{"compound": "RhCo2Pt3", "space_group": "P4/mmm, #123", "method": "PET-OMat-S (machine-learned potential)", "cell volume (6 atoms) [Å³]": 83.33}
{"compound": "Ca3PVO7", "space_group": "I4mm", "method": "PET-OMat-S (machine-learned potential)", "cell volume (Z = 2) [Å³]": 278.2}